Simulation summary

Q: What does HSEsol give for Sc2S3 [Cmc21]?
A: The ε_∞ is 6.61, the lowest optical phonon frequency at Γ is 70 cm-1 and the top of the phonon spectrum at Γ with the LO–TO correction applied is 422 cm-1.

Q: What does r2SCAN+U and HSE06 give for tetragonal MnO8PbS2 [P43212]?
A: The ε_∞ is 2.99, the ε_ion is 9.99, the optical refractive index is 1.73, the birefringence δ is 0.013, the normal-incidence reflectivity from ε_∞ is 0.071 and the electronic polarizability is 15.1 Å³ per formula unit.